Computed values

marcasite-type RuAs2 (space group Pnnm) by DFT (PBEsol) -> cell volume V (6 atoms) 99.43 Å³
HfO2 (space group Pbca) by SevenNet-l3i5+D3(BJ) (machine-learned potential) -> unit cell volume (Z = 8) 276.5 Å³
nickeline (NiAs) (space group No. 194) by DFT (PBE) -> volume of the unit cell 58.14 Å³, number of atoms in the cell 4, volume per atom 14.54 Å³
gahnite (ZnAl2O4) by r2SCAN meta-GGA -> cell volume V 527.5 Å³, number of atoms in the cell 56
TaCu2Pd intermetallic (space group No. 59) by DFT (PBEsol) -> conventional cell volume 109.4 Å³, number of formula units Z 2
Au2Pb3 intermetallic (space group No. 194) by HSE06 hybrid DFT -> unit cell volume 270.7 Å³, number of atoms in the cell 10
BaMgOS (space group P63mc) by r2SCAN+D3(BJ)-ATM -> conventional cell volume (8 atoms) 178.7 Å³
Mg3Zn3S2Se4 (space group P3m1) by DFT-LDA -> unit-cell volume 266.5 Å³, number of atoms in the cell 12, volume per atom 22.21 Å³
GeNb(PO4)3 (space group No. 161) by r2SCAN meta-GGA -> volume of the conventional unit cell (hexagonal axes, Z = 6) 1349 Å³
MnFeO4 (space group Cmcm) by r2SCAN+U -> cell volume 279.1 Å³, number of formula units Z 4, volume per atom 11.63 Å³
Ge3Si (space group No. 186) by DFT (PBEsol) -> cell volume 177.2 Å³, number of formula units Z 2, volume per atom 22.15 Å³
GaAl4Sb5 (space group R3m) by PET-MAD-S 1.6+D3(BJ) (machine-learned potential) -> conventional cell volume (hexagonal axes) 868.7 Å³, number of formula units Z 3